DFT results

## triclinic C12H9Br2IN2Zn (space group P-1)
r2SCAN+rVV10 shifted to the HSE06 gap results
calculated E_onset − E_g: 0.07 eV
direct absorption onset at α = 10 μm⁻¹: 2.86 eV
α at 589 nm (direct transitions only): 0.00 per μm
theoretical maximum power conversion efficiency of a 0.5 μm thick solar cell from direct absorption: 9.0 %

## La2AgInTe5 (space group Cmc21)
r2SCAN+rVV10 shifted to the HSE06 gap results
calculated E_onset − E_g: 0.31 eV
direct absorption onset at α = 10 μm⁻¹: 1.79 eV
α at 589 nm (direct transitions only): 18 per μm
theoretical maximum power conversion efficiency of a 0.5 μm thick solar cell from direct absorption: 24.2 %

## SrRhAsO6 (space group P312)
r2SCAN shifted to the HSE06 gap results
calculated E_onset − E_g: 0.00 eV
direct absorption onset at α = 10 μm⁻¹: 1.49 eV
theoretical maximum power conversion efficiency of a 0.5 μm thick solar cell from direct absorption: 31.9 %

## hexagonal ordered Ba0.5Sr0.5As (space group P-62m)
r2SCAN+rVV10 shifted to the HSE06 gap results
calculated E_onset − E_g: 1.06 eV
direct absorption onset at α = 10 μm⁻¹: 2.12 eV
α at 589 nm (direct transitions only): 8.8 per μm
theoretical maximum power conversion efficiency of a 0.5 μm thick solar cell from direct absorption: 8.4 %

## rhombohedral Sn2TeI2 (space group R-3m)
r2SCAN+rVV10 shifted to the HSE06 gap results
calculated E_onset − E_g: 0.39 eV
direct absorption onset at α = 10 μm⁻¹: 1.96 eV
α at 589 nm (direct transitions only): 15 per μm
theoretical maximum power conversion efficiency of a 0.5 μm thick solar cell from direct absorption: 24.3 %

## BiAlCrO6 (space group P42nm)
r2SCAN shifted to the HSE06 gap results
calculated E_onset − E_g: 0.18 eV
direct absorption onset at α = 10 μm⁻¹: 2.34 eV
α at 589 nm (direct transitions only): 0.00 per μm
theoretical maximum power conversion efficiency of a 0.5 μm thick solar cell from direct absorption: 12.6 %

## K3Er3ZrSe8 (space group R-3m)
r2SCAN+rVV10 shifted to the HSE06 gap results
remark: 4f levels left out
calculated E_onset − E_g: 0.16 eV
direct absorption onset at α = 10 μm⁻¹: 3.01 eV
α at 589 nm (direct transitions only): 0.00 per μm
theoretical maximum power conversion efficiency of a 0.5 μm thick solar cell from direct absorption: 15.1 %

## Ag2InGaSe4 (space group I-4)
r2SCAN+rVV10 shifted to the HSE06 gap results
calculated E_onset − E_g: 0.13 eV
direct absorption onset at α = 10 μm⁻¹: 2.53 eV
α at 589 nm (direct transitions only): 6.6 per μm
theoretical maximum power conversion efficiency of a 0.5 μm thick solar cell from direct absorption: 30.0 %

## hexagonal nickel(IV) oxide (space group P63mc)
r2SCAN+U+rVV10 shifted to the HSE06 gap results
calculated E_onset − E_g: 0.26 eV
direct absorption onset at α = 10 μm⁻¹: 3.13 eV
α at 589 nm (direct transitions only): 0.00 per μm
theoretical maximum power conversion efficiency of a 0.5 μm thick solar cell from direct absorption: 6.4 %

## orthorhombic Cs2FeSe2 (space group Ibam)
r2SCAN+rVV10 shifted to the HSE06 gap results
calculated E_onset − E_g: 0.10 eV
direct absorption onset at α = 10 μm⁻¹: 2.75 eV
α at 589 nm (direct transitions only): 0.00 per μm
theoretical maximum power conversion efficiency of a 0.5 μm thick solar cell from direct absorption: 7.9 %

## Sr3Ce2ZrN6 (space group C2/m)
r2SCAN shifted to the HSE06 gap results
calculated E_onset − E_g: 0.02 eV
direct absorption onset at α = 10 μm⁻¹: 2.19 eV
α at 589 nm (direct transitions only): 6.0 per μm
theoretical maximum power conversion efficiency of a 0.5 μm thick solar cell from direct absorption: 24.8 %

## monoclinic HgAu2S2 (space group C2/m)
r2SCAN+rVV10 shifted to the HSE06 gap results
calculated E_onset − E_g: 0.54 eV
direct absorption onset at α = 10 μm⁻¹: 3.17 eV
α at 589 nm (direct transitions only): 0.00 per μm
theoretical maximum power conversion efficiency of a 0.5 μm thick solar cell from direct absorption: 8.4 %

## BaSrAm2O6 (space group P21/m)
r2SCAN shifted to the HSE06 gap results
calculated E_onset − E_g: 0.38 eV
direct absorption onset at α = 10 μm⁻¹: 2.85 eV
α at 589 nm (direct transitions only): 0.00 per μm
theoretical maximum power conversion efficiency of a 0.5 μm thick solar cell from direct absorption: 6.4 %

## monoclinic Na2NpSnS4 (space group P2/m)
r2SCAN shifted to the HSE06 gap results
calculated E_onset − E_g: 0.16 eV
direct absorption onset at α = 10 μm⁻¹: 3.15 eV
α at 589 nm (direct transitions only): 3.5 per μm
theoretical maximum power conversion efficiency of a 0.5 μm thick solar cell from direct absorption: 27.8 %

## rhombohedral Rb3Ce3ZrS8 (space group R-3m)
r2SCAN+rVV10 shifted to the HSE06 gap results
calculated E_onset − E_g: 0.19 eV
direct absorption onset at α = 10 μm⁻¹: 4.96 eV
α at 589 nm (direct transitions only): 0.00 per μm
theoretical maximum power conversion efficiency of a 0.5 μm thick solar cell from direct absorption: 8.2 %

## orthorhombic AgP3O9 (space group C2221)
r2SCAN shifted to the HSE06 gap results
calculated E_onset − E_g: 0.04 eV
direct absorption onset at α = 10 μm⁻¹: 1.68 eV
α at 589 nm (direct transitions only): 53 per μm
theoretical maximum power conversion efficiency of a 0.5 μm thick solar cell from direct absorption: 29.6 %

## monoclinic Tl2HfSb2O6 (space group C2/m)
r2SCAN+rVV10 shifted to the HSE06 gap results
calculated E_onset − E_g: 0.58 eV
direct absorption onset at α = 10 μm⁻¹: 3.20 eV
α at 589 nm (direct transitions only): 1.5 per μm
theoretical maximum power conversion efficiency of a 0.5 μm thick solar cell from direct absorption: 14.1 %

## K2MnHf2Se6 (space group C2/m)
r2SCAN+rVV10 shifted to the HSE06 gap results
calculated E_onset − E_g: 0.20 eV
direct absorption onset at α = 10 μm⁻¹: 2.59 eV
α at 589 nm (direct transitions only): 0.053 per μm
theoretical maximum power conversion efficiency of a 0.5 μm thick solar cell from direct absorption: 16.5 %

## triclinic V4O5F7 (space group P1)
r2SCAN+U shifted to the HSE06 gap results
calculated E_onset − E_g: 0.21 eV
direct absorption onset at α = 10 μm⁻¹: 2.99 eV
α at 589 nm (direct transitions only): 0.00 per μm
theoretical maximum power conversion efficiency of a 0.5 μm thick solar cell from direct absorption: 8.5 %

## monoclinic LaAgSn2Te4 (space group P2/m)
r2SCAN+rVV10 shifted to the HSE06 gap results
calculated E_onset − E_g: 0.53 eV
direct absorption onset at α = 10 μm⁻¹: 1.72 eV
α at 589 nm (direct transitions only): 37 per μm
theoretical maximum power conversion efficiency of a 0.5 μm thick solar cell from direct absorption: 15.8 %

## tetragonal Cs2AuHI6 (space group I4/mmm)
r2SCAN+rVV10 shifted to the HSE06 gap results
calculated E_onset − E_g: 0.14 eV
direct absorption onset at α = 10 μm⁻¹: 1.87 eV
α at 589 nm (direct transitions only): 24 per μm
theoretical maximum power conversion efficiency of a 0.5 μm thick solar cell from direct absorption: 27.3 %

## monoclinic Ba7Sc7F34 (space group C2/m)
r2SCAN shifted to the HSE06 gap results
calculated E_onset − E_g: 0.01 eV
direct absorption onset at α = 10 μm⁻¹: 0.66 eV
α at 589 nm (direct transitions only): 0.21 per μm
theoretical maximum power conversion efficiency of a 0.5 μm thick solar cell from direct absorption: 9.2 %

## trigonal KCuRe2O8 (space group P-3)
r2SCAN shifted to the HSE06 gap results
calculated E_onset − E_g: 0.05 eV
direct absorption onset at α = 10 μm⁻¹: 2.63 eV
α at 589 nm (direct transitions only): 0.00 per μm
theoretical maximum power conversion efficiency of a 0.5 μm thick solar cell from direct absorption: 10.4 %

## orthorhombic K2Co3Se4 (space group Fmmm)
r2SCAN shifted to the HSE06 gap results
calculated E_onset − E_g: 0.37 eV
direct absorption onset at α = 10 μm⁻¹: 2.63 eV
α at 589 nm (direct transitions only): 0.00 per μm
theoretical maximum power conversion efficiency of a 0.5 μm thick solar cell from direct absorption: 14.3 %